Calculated properties

## diuranium oxide phosphate (U2O(PO4)2) (space group Cmce, No. 64)
r2SCAN+U results
largest spin magnetic moment in an atom-centered sphere: 1.60 μB
energy of the lowest competing magnetic order relative to the lowest altermagnetic order: -5.3 meV per magnetic atom

## Ti6MnFe (space group I4/mmm, No. 139)
DFT (r2SCAN) results
largest spin magnetic moment in an atom-centered sphere: 0.75 μB

## MnCu12Ga3 (space group P4/mmm, No. 123)
DFT (r2SCAN) results
largest spin magnetic moment in an atom-centered sphere: 3.94 μB

## Mn2Al5 (space group C2/m, No. 12)
DFT (r2SCAN) results
largest spin magnetic moment in an atom-centered sphere: 3.10 μB

## Cu3Se2F2 (space group P21/c, No. 14)
DFT (r2SCAN) results
largest spin magnetic moment in an atom-centered sphere: 0.46 μB
energy of the lowest competing magnetic order relative to the lowest altermagnetic order: -14 meV per magnetic atom

## SrCaMnTe3 (space group Cmcm, No. 63)
r2SCAN+rVV10 results
largest spin magnetic moment in an atom-centered sphere: 4.26 μB

## Tl5NpS5 (space group P-1)
r2SCAN+rVV10 results
largest spin magnetic moment in an atom-centered sphere: 2.41 μB

## Ti2CrAl (space group P4/mmm, No. 123)
DFT (r2SCAN) results
largest spin magnetic moment in an atom-centered sphere: 1.10 μB

## CmSi2 (space group I41/amd, No. 141)
DFT (r2SCAN) results
largest spin magnetic moment in an atom-centered sphere: 6.79 μB

## tetragonal Ba2YCu3O6
DFT (r2SCAN) results
largest spin magnetic moment in an atom-centered sphere: 0.50 μB
expt.: ordered moment 0.64 μB (tetragonal, for Cu, Cu(2) plane site, neutron diffraction)

## RbNpCl6 (space group P-31c, No. 163)
r2SCAN+U results
largest spin magnetic moment in an atom-centered sphere: 2.22 μB
energy of the lowest competing magnetic order relative to the lowest altermagnetic order: -0.5 meV per magnetic atom

## Li2MnHfS4 (space group P2/m)
DFT (r2SCAN) results
largest spin magnetic moment in an atom-centered sphere: 4.33 μB